Calculated properties

crystal; symmetry; functional; remark; result
AlGa3In2Sb6; P31m; PBEsol; -; "unit cell volume 367.7 Å³; number of formula units Z 1; volume per atom 30.64 Å³"
Sb2TeY3; Immm; r2SCAN+rVV10; -; unit cell volume (Z = 2) 352.2 Å³
Mn2Rh5AlB2; P4/mbm; r2SCAN; -; "unit cell volume 248.4 Å³; number of formula units Z 2"
AlBN2; Amm2; LDA; doubtful: it relaxed to a cell whose proportions differ from the given one's by over 8%; "unit cell volume 239.2 Å³; number of formula units Z 6; volume per atom 9.966 Å³"